DFT results

orthorhombic TiGeSi in Cmcm, #63 was studied in r2SCAN meta-GGA, where its vibrational entropy (50 K) equals 3.3 J/(mol K), its vibrational entropy (100 K) equals 16.5 J/(mol K), its vibrational entropy (200 K) equals 48.6 J/(mol K), its vibrational entropy (298 K) equals 73.8 J/(mol K), its vibrational entropy (600 K) equals 122.7 J/(mol K) and its vibrational entropy (1000 K) equals 160.2 J/(mol K).
Within r2SCAN meta-GGA, trigonal Ta3MoCr8 in P3m1, #156 is found to have an energy above hull of 179 meV/atom, a cohesive energy of 4.65 eV/atom, a states at Fermi level of 1.00 per eV per atom, an unenhanced Sommerfeld coefficient of 28.2 mJ/(mol K²), a density of 10.82 g/cm³ and a formation energy with spin-orbit coupling of 0.133 eV/atom.
Cu-doped Ag3Sb (Cu on 1/18 Ag sites) was studied in r2SCAN meta-GGA, where its volume change on forming from the elements equals -6.86 %, its heat of formation equals 0.0608 eV/atom and its energy above competing phases equals 0.061 eV/atom.
tetragonal Hf2WFe5B2 in P4/mbm, #127 was studied in r2SCAN meta-GGA, where its energy above hull equals 160 meV/atom, its cohesive energy equals 5.88 eV/atom, its states at Fermi level equals 0.09 per eV per atom, its unenhanced Sommerfeld coefficient equals 2.2 mJ/(mol K²), its density equals 12.17 g/cm³ and its formation energy with spin-orbit coupling equals -0.243 eV/atom.
CsAuCl3 in Pm-3m was studied in r²SCAN+rVV10, where its energy above hull equals 45 meV/atom, its cohesive energy equals 2.98 eV/atom, its states at Fermi level equals 0.18 per eV per atom, its unenhanced Sommerfeld coefficient equals 2.15 mJ/(mol K²), its density equals 5.44 g/cm³ and its formation energy with spin-orbit coupling equals -1.274 eV/atom.
tetragonal CaZrIr2Al in I-4m2, #119 was studied in r2SCAN meta-GGA, where its energy above hull equals 27 meV/atom, its cohesive energy equals 5.94 eV/atom, its states at Fermi level equals 0.49 per eV per atom, its unenhanced Sommerfeld coefficient equals 5.75 mJ/(mol K²), its density equals 8.92 g/cm³ and its formation energy with spin-orbit coupling equals -0.796 eV/atom.
Within r2SCAN meta-GGA, orthorhombic PtGa2Al in Cmcm, #63 is found to have an energy above hull of 90 meV/atom, a cohesive energy of 4.26 eV/atom, a states at Fermi level of 0.26 per eV per atom, an unenhanced Sommerfeld coefficient of 2.44 mJ/(mol K²), a density of 9.16 g/cm³ and a formation energy with spin-orbit coupling of -0.514 eV/atom.
MgZnTeSe in R3m was studied in r²SCAN+rVV10, where its vibrational entropy (50 K) equals 21.6 J/(mol K), its vibrational entropy (100 K) equals 56.0 J/(mol K), its vibrational entropy (200 K) equals 110.0 J/(mol K), its vibrational entropy (298 K) equals 146.4 J/(mol K), its vibrational entropy (600 K) equals 214.0 J/(mol K) and its vibrational entropy (1000 K) equals 264.4 J/(mol K).
Within r²SCAN+rVV10, K2Te3 in Pnma is found to have an isochoric heat capacity (50 K) of 74.5 J/(mol K), an isochoric heat capacity (100 K) of 107.0 J/(mol K), an isochoric heat capacity (200 K) of 120.0 J/(mol K), an isochoric heat capacity (298 K) of 122.5 J/(mol K), an isochoric heat capacity (600 K) of 124.0 J/(mol K) and an isochoric heat capacity (1000 K) of 124.5 J/(mol K).
monoclinic Cs7Ag4 in C2/m, #12 was studied in r²SCAN+rVV10, harmonic, where its ratio of the lowest phonon gap's upper edge to its lower (1 if there is no gap) by r2SCAN equals 1, its zero-point energy by r2SCAN equals 9.9 meV per atom and its vibrational entropy at 298 K by r2SCAN equals 747 J/(mol K).
monoclinic IrPd3Sn4 in Pm, #6 was studied in r2SCAN meta-GGA, where its energy above hull equals 2 meV/atom, its cohesive energy equals 4.50 eV/atom, its states at Fermi level equals 0.26 per eV per atom, its unenhanced Sommerfeld coefficient equals 4.80 mJ/(mol K²), its density equals 10.64 g/cm³ and its formation energy with spin-orbit coupling equals -0.433 eV/atom.
orthorhombic Zr3PdS in Cmcm, #63 was studied in r2SCAN meta-GGA, where its energy above hull equals 12 meV/atom, its cohesive energy equals 5.85 eV/atom, its states at Fermi level equals 0.72 per eV per atom, its unenhanced Sommerfeld coefficient equals 8.55 mJ/(mol K²) and its density equals 6.93 g/cm³.
Ni2CuSi in Fm-3m was studied in r2SCAN meta-GGA, where its energy above hull equals 65 meV/atom, its cohesive energy equals 4.80 eV/atom, its states at Fermi level equals 0.49 per eV per atom, its unenhanced Sommerfeld coefficient equals 4.60 mJ/(mol K²) and its density equals 8.09 g/cm³.
monoclinic ordered Sr1.5Ca0.5NBr in Pm, #6 was studied in PET-OMAD-S (machine-learned potential), where its mean linear thermal expansion coefficient at 300 K equals 19.00 10⁻⁶/K, its mean Grüneisen parameter at 300 K equals 1.662, its heat capacity at constant pressure at 300 K equals 95.48 J/(mol K) and its entropy at 298.15 K equals 136.72 J/(mol K).
Within PBEsol+DMFT, trigonal MoSn3S7Te in P3m1, #156 is found to have an electronic heat capacity coefficient γ of 9.84 mJ/(mol K²).
Within r²SCAN+rVV10, InGeTe3 in R-3 is found to have a vibrational entropy (50 K) of 42.5 J/(mol K), a vibrational entropy (100 K) of 99.0 J/(mol K), a vibrational entropy (200 K) of 174.0 J/(mol K), a vibrational entropy (298 K) of 221.0 J/(mol K), a vibrational entropy (600 K) of 307.0 J/(mol K) and a vibrational entropy (1000 K) of 370.0 J/(mol K).
tetragonal NbCuSi in I4/mmm, #139 was studied in r2SCAN meta-GGA, where its energy above hull equals 20 meV/atom, its cohesive energy equals 5.50 eV/atom, its states at Fermi level equals 0.20 per eV per atom, its unenhanced Sommerfeld coefficient equals 1.41 mJ/(mol K²) and its density equals 7.32 g/cm³.
monoclinic Ca2Rh2Zn in C2/c, #15 was studied in PBEsol+DMFT, where its electronic heat capacity coefficient γ equals 6.715 mJ/(mol K²).
Within r²SCAN+U, cubic AgCu3Mn4O12 in Im-3, #204 is found to have an energy above hull of 62 meV/atom, a states at Fermi level of 0.46 per eV per atom, an unenhanced Sommerfeld coefficient of 21.4 mJ/(mol K²) and a density of 6.30 g/cm³.
tetragonal W2CoNiAl4 in P4mm, #99 was studied in PBEsol+DMFT, where its electronic heat capacity coefficient γ equals 10.808 mJ/(mol K²).
Within r2SCAN meta-GGA, rhombohedral FeV3S6 in R-3, #148 is found to have an energy above hull of 49 meV/atom, a cohesive energy of 4.66 eV/atom, a states at Fermi level of 0.58 per eV per atom, an unenhanced Sommerfeld coefficient of 13.8 mJ/(mol K²) and a density of 3.86 g/cm³.
Within r2SCAN meta-GGA, cubic ordered In1.5Ga0.5O3 in Ia-3, #206 is found to have a volume at 300 K of 12.39 Å³/atom, a density at 300 K of 6.84 g/cm³, a static bulk modulus of 177 GPa, a bulk modulus at 0 K of 172 GPa, a bulk modulus at 300 K of 170 GPa and a heat capacity at constant pressure at 300 K of 99.5 J/(mol K).
Within r2SCAN meta-GGA, hexagonal Zr3CoNiCuAl3 in P-6, #174 is found to have an energy above hull of 0.0 meV/atom, a cohesive energy of 5.15 eV/atom, a states at Fermi level of 0.26 per eV per atom, an unenhanced Sommerfeld coefficient of 5.40 mJ/(mol K²) and a density of 6.18 g/cm³.
Within PBEsol+DMFT, rhombohedral Co3Ge2 in R-3m, #166 is found to have an electronic heat capacity coefficient γ of 33.760 mJ/(mol K²).